formula; symmetry; theory; result
Fe5Rh2Pd3; C2/m; r2SCAN meta-GGA; "conventional cell volume 545.6 Å³; number of atoms in the cell 40"
trigonal BaGe₄O₉; P321, trigonal; HSE06 hybrid DFT; "conventional cell volume 560.7 Å³; number of atoms in the cell 42"
hexagonal B₄N₃P; P-6m2, hexagonal; rev-vdW-DF2; conventional cell volume (8 atoms) 85.81 Å³
trigonal PtSi₄C₄Sn; P3m1, trigonal; HSE06 hybrid DFT; "conventional cell volume 126.2 Å³; number of formula units Z 1"
cubic GeSiF₈; P-43m, cubic; r²SCAN+D4; "conventional cell volume 150.9 Å³; number of formula units Z 1; volume per atom 15.09 Å³"
monoclinic YLiGa; C2/m, monoclinic; HSE12s+SOC; conventional cell volume (Z = 4) 251.9 Å³
trigonal Fe₅Pd; P-3m1, trigonal; EAM (force field); "conventional cell volume 74.91 Å³; number of formula units Z 1"
wurtzite GaN; P6₃mc, hexagonal; r2SCAN meta-GGA; "conventional cell volume 45.74 Å³; number of atoms in the cell 4; volume per atom 11.43 Å³"
rhombohedral Rb₄YAc₃Se₈; R-3m, rhombohedral; r²SCAN+rVV10; "conventional cell volume (hexagonal axes) 1656 Å³; number of formula units Z 3; volume per atom 34.50 Å³"
Ti2N2S; Cmc21; SevenNet-l3i5+D3(BJ) (machine-learned potential); "conventional cell volume (20 atoms) 337.8 Å³; volume per atom 16.89 Å³"
tetragonal Ti₈Ga₄N; P4/mmm, tetragonal; r2SCAN meta-GGA; "conventional cell volume 195.7 Å³; number of formula units Z 1"
orthorhombic Cu₂Ag₃; Immm, orthorhombic; r2SCAN meta-GGA; conventional cell volume (Z = 2) 150.1 Å³